First-principles data

[PET-OMat-S (machine-learned potential)] LaNNi2Sb (Cmcm): unit cell volume = 329.4 Å³, number of formula units Z = 4
[HISS] C4NbSiTi2 (P3m1): unit cell volume = 99.11 Å³, number of formula units Z = 1
[r²SCAN+rVV10] O5Te2Ti2Y2 (I4/mmm): unit cell volume (22 atoms) = 393.1 Å³
[HSE12s] Al2GaNiRh2Ti3 (Amm2): unit cell volume = 258.7 Å³, number of formula units Z = 2
[PBEsol] B1 germanium carbide: unit cell volume (Z = 4) = 81.98 Å³
[SevenNet-l3i5 (machine-learned potential)] Au12Sn3Sb (Fmm2): unit cell volume (64 atoms) = 1283 Å³, volume per atom = 20.04 Å³
[r²SCAN+rVV10] Sb2ZnZr5 (Cmcm): unit cell volume (Z = 4) = 689.6 Å³
[SevenNet-0 (machine-learned potential)] LiAlO2 (R3m): unit cell volume (hexagonal axes, Z = 3) = 109.2 Å³
[PET-OMat-S (machine-learned potential)] Ba2SrTe3 (P-3m1): unit cell volume = 253.8 Å³, number of atoms in the cell = 6, volume per atom = 42.30 Å³
[SevenNet-0 (machine-learned potential)] Co3RuSi8 (R-3m): unit cell volume (hexagonal axes) = 483.1 Å³, number of atoms in the cell = 36, volume per atom = 13.42 Å³
[MACE-MPA-0 (machine-learned potential)] BGa4P4Sb (R3m): unit cell volume (hexagonal axes, 30 atoms) = 612.2 Å³
[BEEF-vdW] Co3Hf12Pt (Fm-3): unit cell volume (Z = 4) = 1225 Å³
[PBE] tolbachite (CuCl2) (C2/m): unit cell volume (6 atoms) = 169.8 Å³
[rev-vdW-DF2] B2 AlPd: unit cell volume (2 atoms) = 28.68 Å³
[PBE] CFeGaMn2 (P4/mmm): unit cell volume = 54.73 Å³, number of atoms in the cell = 5, volume per atom = 10.95 Å³
[r²SCAN+rVV10] Hf3Pt2SSe9 (P3m1): unit cell volume (15 atoms) = 354.0 Å³
[PBE] Co2NiSc2 (Cmce): unit cell volume = 302.2 Å³, number of formula units Z = 4
[HSE06] Co4HfSi4Ti (Cmmm): unit cell volume = 253.7 Å³, number of formula units Z = 2, volume per atom = 12.68 Å³
[r2SCAN] OPPtY (P4/nmm): unit cell volume (8 atoms) = 129.3 Å³
[r2SCAN] Ge3La2Ru (Fmmm): unit cell volume (48 atoms) = 1106 Å³
[r2SCAN] CsF11Tc2 (Ibam): unit cell volume = 1030 Å³, number of atoms in the cell = 56
[HSE06+D3] Ga2Mg2S5 (P-3m1): unit cell volume (Z = 1) = 173.2 Å³
[PBEsol] 3R-CaGe2 (R-3m): unit cell volume (hexagonal axes) = 210.6 Å³, number of formula units Z = 3
[LDA] ordered Cd0.5Zn0.5S0.5Se0.5 (P3m1): unit cell volume = 274.3 Å³, number of atoms in the cell = 12